Calculated properties

[hybrid DFT (HSE06)] NaPSe3 in P-1, no. 2: conventional cell volume (Z = 2) = 274.5 Å³
[DFT-PBE] D019 WIr3 in P63/mmc: unit cell volume (8 atoms) = 117.8 Å³
[PET-OMAD-S (machine-learned potential)] K2CdSiSe4 in I-4, no. 82: unit cell volume = 467.9 Å³, number of atoms in the cell = 16
[SOGGA11] W4Nb3 in R3m, no. 160: unit cell volume (hexagonal axes) = 350.5 Å³, number of formula units Z = 3
[DFT (r2SCAN)] SiC3 in F-43m: volume of the conventional unit cell = 917.1 Å³, number of formula units Z = 16
[DFT (r2SCAN)] CdZn4Te5 in P3m1: unit-cell volume = 597.3 Å³, number of atoms in the cell = 20, volume per atom = 29.87 Å³
[DFT (r2SCAN)] TaMoFe4 in F-43m, no. 216: volume of the unit cell = 317.3 Å³, number of formula units Z = 4
[WC] AlB2-type BaGa2 in P6/mmm: unit cell volume = 84.48 Å³, number of formula units Z = 1
[DFT (LDA)] MgLi2TiSe4 in I-4, no. 82: unit cell volume (16 atoms) = 374.9 Å³
[HSE06+D3] Zn2ZrON2 in P3m1: unit cell volume = 72.24 Å³, number of formula units Z = 1
[DFT (r2SCAN)] CoNi4GeTe2 in R-3m, no. 166: unit cell volume (hexagonal axes) = 361.7 Å³, number of atoms in the cell = 24
[DFT-PBEsol] ScInN2 in P4/mmm, no. 123: conventional cell volume (4 atoms) = 48.24 Å³